Compound, Symmetry, Method, Result
ScMg2Cu, Cmcm, r2SCAN, mean Bader basin volume (Sc) 15.1 Å³; mean Bader basin volume (Mg) 10.2 Å³; mean Bader basin volume (Cu) 39.2 Å³
C8H9BCuF6N4, P4/nbm, r2SCAN+rVV10, mean Bader basin volume (Cu) 8.8 Å³; mean Bader basin volume (B) 1.0 Å³; mean Bader basin volume (C) 9.9 Å³; mean Bader basin volume (N) 12.2 Å³; mean Bader basin volume (H) 4.9 Å³; mean Bader basin volume (F) 16.9 Å³
La6Mg23C, Fm-3m, r2SCAN, mean Bader basin volume (La) 28.7 Å³; mean Bader basin volume (Mg) 24.9 Å³; mean Bader basin volume (C) 19.9 Å³
Cu2Co3Mn3O16, Cm, r2SCAN+U, mean Bader basin volume (Cu) 7.9 Å³; mean Bader basin volume (Co) 6.6 Å³; mean Bader basin volume (Mn) 6.6 Å³; mean Bader basin volume (O) 11.7 Å³
YTe2, P4/nmm, r2SCAN+rVV10, mean Bader basin volume (Y) 16.4 Å³; mean Bader basin volume (Te) 35.2 Å³
KCeP4O12, P21/c, r2SCAN+U, mean Bader basin volume (K) 18.6 Å³; mean Bader basin volume (Ce) 17.6 Å³; mean Bader basin volume (P) 2.9 Å³; mean Bader basin volume (O) 16.3 Å³
Cs3Cu5O4, P21/c, r2SCAN, mean Bader basin volume (Cs) 37.7 Å³; mean Bader basin volume (Cu) 20.5 Å³; mean Bader basin volume (O) 15.0 Å³
SeS2, P1, r2SCAN+rVV10, mean Bader basin volume (Se) 31.2 Å³; mean Bader basin volume (S) 26.1 Å³
Sr5Mg4Al, P4/mmm, r2SCAN, mean Bader basin volume (Sr) 24.8 Å³; mean Bader basin volume (Mg) 46.5 Å³; mean Bader basin volume (Al) 46.1 Å³
Y2PdPt, P21/m, r2SCAN, mean Bader basin volume (Y) 15.7 Å³; mean Bader basin volume (Pd) 27.8 Å³; mean Bader basin volume (Pt) 29.4 Å³
C20H20AgF6N4P, I-4, r2SCAN+rVV10, mean Bader basin volume (Ag) 23.4 Å³; mean Bader basin volume (C) 11.1 Å³; mean Bader basin volume (P) 2.1 Å³; mean Bader basin volume (N) 14.5 Å³; mean Bader basin volume (H) 6.4 Å³; mean Bader basin volume (F) 14.8 Å³
CoIr3, Imm2, r2SCAN, mean Bader basin volume (Co) 9.6 Å³; mean Bader basin volume (Ir) 14.9 Å³
Er5Tl3, P63/mcm, r2SCAN, mean Bader basin volume (Er) 21.3 Å³; mean Bader basin volume (Tl) 39.1 Å³
Ca3LaMg4, P4/mmm, r2SCAN, mean Bader basin volume (Ca) 18.3 Å³; mean Bader basin volume (La) 33.6 Å³; mean Bader basin volume (Mg) 40.9 Å³
Cs2CuF5, P4/mmm, r2SCAN, mean Bader basin volume (Cs) 33.7 Å³; mean Bader basin volume (Cu) 7.1 Å³; mean Bader basin volume (F) 14.9 Å³
KLiAg2Cl6, P1, r2SCAN+rVV10, mean Bader basin volume (K) 21.3 Å³; mean Bader basin volume (Li) 4.1 Å³; mean Bader basin volume (Ag) 16.8 Å³; mean Bader basin volume (Cl) 30.6 Å³